With GGA-PBEsol, we obtain for Ag2AuIn in F-43m a unit-cell volume (Z = 4) of 285.9 Å³.
With DFT-LDA, we obtain for CaV2Ga4 in I4/mmm a unit cell volume of 216.3 Å³, a number of atoms in the cell of 14 and a volume per atom of 15.45 Å³.
Calculations on platinum in R-3m with MS-B86bl yield a volume of the unit cell (hexagonal axes, 9 atoms) of 134.9 Å³ and a volume per atom of 14.99 Å³.
Calculations on PtPd2 in P-3m1 with AM05 yield a cell volume V of 43.52 Å³ and a number of formula units Z of 1.